Calculated properties

MnH2Cl2 (C2/m) by r2SCAN+U+rVV10 => depth of the other spin channel's band edge below the valence band maximum 1.34 eV, energy separation between the spin-up and spin-down conduction band minima 1.00 eV
BaGa2UCl8 (Pmmm) by r2SCAN+rVV10 => depth of the other spin channel's band edge below the valence band maximum 0.25 eV, energy separation between the spin-up and spin-down conduction band minima 0.96 eV
C14H38N8NiO12 (P-1) by r2SCAN+rVV10 => depth of the other spin channel's band edge below the valence band maximum 1.04 eV, energy separation between the spin-up and spin-down conduction band minima 0.01 eV
SrFe2AmO6 (Pmn2_1) by r2SCAN+U => depth of the other spin channel's band edge below the valence band maximum 0.12 eV, energy separation between the spin-up and spin-down conduction band minima 1.90 eV
EuBeH4 (Pnma) by r²SCAN => depth of the other spin channel's band edge below the valence band maximum 3.28 eV, energy separation between the spin-up and spin-down conduction band minima 0.28 eV
TlCeSn2Br8 (P2/m) by r2SCAN+U => depth of the other spin channel's band edge below the valence band maximum 0.14 eV, energy separation between the spin-up and spin-down conduction band minima 0.48 eV
K2SrPuF8 (I-4m2) by r2SCAN+U => depth of the other spin channel's band edge below the valence band maximum 1.22 eV, energy separation between the spin-up and spin-down conduction band minima 1.00 eV
Ba2Co9O14 (R-3) by r2SCAN+U => depth of the other spin channel's band edge below the valence band maximum 0.10 eV, energy separation between the spin-up and spin-down conduction band minima 0.12 eV
BaSr2Np3N8 (R3m) by r²SCAN => depth of the other spin channel's band edge below the valence band maximum 0.05 eV, energy separation between the spin-up and spin-down conduction band minima 0.18 eV
La2CuFeO6 (R-3) by r2SCAN+U => depth of the other spin channel's band edge below the valence band maximum 0.58 eV, energy separation between the spin-up and spin-down conduction band minima 1.70 eV
YbYAl6(BO3)8 (R32) by r²SCAN => depth of the other spin channel's band edge below the valence band maximum 0.00 eV, energy separation between the spin-up and spin-down conduction band minima 5.69 eV
Cu3MnO6 (P2_1/c) by r2SCAN+U => depth of the other spin channel's band edge below the valence band maximum 0.06 eV, energy separation between the spin-up and spin-down conduction band minima 2.68 eV
Ba3V4(PO4)6 (P2_1) by r2SCAN+U => depth of the other spin channel's band edge below the valence band maximum 1.75 eV, energy separation between the spin-up and spin-down conduction band minima 1.26 eV
RbTl2CrCl6 (P2_1/c) by r2SCAN+U+rVV10 => depth of the other spin channel's band edge below the valence band maximum 0.15 eV, energy separation between the spin-up and spin-down conduction band minima 1.18 eV
Rb3MoF7 (Cm) by r2SCAN+U => depth of the other spin channel's band edge below the valence band maximum 1.81 eV, energy separation between the spin-up and spin-down conduction band minima 0.38 eV
Th3PuO8 (R-3m) by r2SCAN+U => depth of the other spin channel's band edge below the valence band maximum 0.75 eV, energy separation between the spin-up and spin-down conduction band minima 0.96 eV
Mn11Fe(PO4)12 (Pm) by r2SCAN+U => depth of the other spin channel's band edge below the valence band maximum 0.03 eV, energy separation between the spin-up and spin-down conduction band minima 0.12 eV